Computed values

| crystal | space group | case | functional | result |
|---|---|---|---|---|
| triclinic LiMo$_{3}$O$_{16}$P$_{3}$ | P$\bar{1}$ | (0 0 1)-oriented surface, O-terminated, with O beneath, from the bulk band edges | r2SCAN+U | surface electron affinity χ 6.8 eV |
| BaFe₂O₅Y (112) surface | P4/mmm | Fe-terminated, with 2 O beneath, from the bulk band edges | r2SCAN+U | surface electron affinity χ 2.2 eV |
| Ca5CuO6 | C2/m | (131) surface, ending in Ca5CuO6 over Ca5CuO6, from the bulk band edges | r²SCAN | surface electron affinity χ 2.8 eV |
| cubic ordered Mg$_{0.25}$Hg$_{0.75}$Se | P$\bar{4}$3m | (2 1 0)-oriented surface, terminated by Hg (out of MgHg), with half a layer of Se, half a layer of Hg and 2 Se beneath, from the bulk band edges | r2SCAN+rVV10 | surface electron affinity χ 5.4 eV |
| rhombohedral MoGd$_{6}$O$_{12}$ | R$\bar{3}$ | (21$\bar{3}$4)-oriented surface, GdO$_{2}$-terminated, with Gd$_{4}$MoO$_{8}$ beneath, from the bulk band edges | r²SCAN | surface electron affinity χ 2.9 eV |
| Ag2CdSiTe4 | I-42m | (112) surface, ending in 2 Te over Te, from the bulk band edges | r2SCAN+rVV10 | surface electron affinity χ 4.7 eV |
| Cs2MnSnTe4 | Fddd | (010) surface, ending in 2 Te over Cs2MnSn, from the bulk band edges | r2SCAN+rVV10 | surface electron affinity χ 3.9 eV |
| half-Heusler TiCoAs | F-43m | (111) surface, ending in Ti over Co, from the bulk band edges | HSE06 | surface electron affinity χ 2.7 eV |
| InAl2N3 | Cmc21 | (100) surface, ending in InN over Al, from the bulk band edges | HSE06 | surface electron affinity χ 2.6 eV |
| NaBe4SbO7 | P63mc | (0001) surface, ending in Be over NaO3, from the bulk band edges | r²SCAN | surface electron affinity χ 1.9 eV |
| Sn3S4Se2 | - | sheet | GGA-PBEsol | electron affinity χ 5.2 eV |
| layered perovskite strontium orthotitanate | - | (0 0 1)-oriented surface, O-terminated, with Sr beneath, from the bulk band edges | HSE06 | surface electron affinity χ 1.2 eV |